Q: What does r²SCAN give for Ni2LaP2 (space group I4/mmm, #139)?
A: The cell volume is 154.4 Å³ and the number of formula units Z is 2.

Task: estimate the HSE result for Ta8Ca7O27 (space group R3m, #160).
Answer: cell volume (hexagonal axes, 126 atoms) 1704 Å³

Task: estimate the MACE-MPA-0 (machine-learned potential) result for Fe (space group Fm-3m, #225).
Answer: cell volume (4 atoms) 41.17 Å³

Task: estimate the r²SCAN+rVV10 result for Hf4MoSe8Te2 (space group P3m1).
Answer: cell volume (Z = 1) 378.2 Å³

Q: What does GGA-PBEsol give for Zn2Ag2Cu2Y (space group Imm2, #44)?
A: The cell volume (Z = 2) is 222.6 Å³.

Task: estimate the MACE-MPA-0 (machine-learned potential) result for InNi2Sb (space group Immm, #71).
Answer: cell volume 131.8 Å³ and number of formula units Z 2

Q: What does SevenNet-0 (machine-learned potential) give for NbLuO4 (space group Cmcm, #63)?
A: The cell volume (Z = 4) is 385.8 Å³.

Q: What does HSE06+D3 give for PbMg7Ga8Se12S8 (space group P3m1)?
A: The cell volume (Z = 1) is 781.9 Å³.